Computed values

* Hf2ZrN4 in Cmcm: derived from r2SCAN and from the RPA on formation and cohesion (on r2SCAN's orbitals) disagreement between the RPA's formation energy and the functional's 0.136 eV per atom